formula  space group  functional  net moment [μB/formula unit]
CrMn₂Tl₃Se₆  C2/m, No. 12  r2SCAN  11.17
TaAm₃O₇  Cmcm, No. 63  r2SCAN  18.00